DFT results

We ran vdW-DF on B2 iron monosilicide and found that its energy per atom referenced to the P213 structure is 57.73 meV/atom.